First-principles data

Q: What does DFT (r2SCAN) give for ZrNH (No. 216)?
A: The Poisson's ratio from the Hill-averaged bulk and shear moduli is 0.272, the v_L (polycrystal) is 7.878 km s⁻¹, the isotropic aggregate V_S is 4.410 km s⁻¹ and the Debye characteristic temperature from elastic data is 668.0 K.